[DFT-PBEsol] ordered AgBr0.2I0.8 (space group I4/mmm): incompressibility = 48 GPa
[DFT-r2SCAN] MoV3Nb (space group C2/m): incompressibility = 167 GPa
[DFT-r2SCAN] Ir2CrTiB2 (space group P-62m): incompressibility = 268 GPa
[DFT-r2SCAN] ZnP2S6 (space group C2/c): incompressibility = 28 GPa
[PET-MAD-S 1.6+D3(BJ) (machine-learned potential)] Be2Cl3I (space group Cm): incompressibility = 11 GPa
[r²SCAN+U] Sc6MnO12 (space group R-3): incompressibility = 189 GPa
[DFT-r2SCAN] AgCu2RhSc4 (space group R-3m): incompressibility = 105 GPa
[DFT-r2SCAN] Cu4ScLa (space group P6/mmm): incompressibility = 86 GPa
[MACE-MPA-0+D3(BJ) (machine-learned potential)] PtSnS2Se2 (space group Pm) (remark: doubtful: it relaxed to a cell whose proportions differ from the given one's by over 8%): incompressibility = 45 GPa
[PET-OMAD-S (machine-learned potential)] In2SnTe2S3 (space group P1): incompressibility = 13 GPa
[DFT-r2SCAN] TaNb9 (space group P4/mmm): incompressibility = 177 GPa
[DFT-r2SCAN] ZnRb2F5 (space group P4/mmm): incompressibility = 26 GPa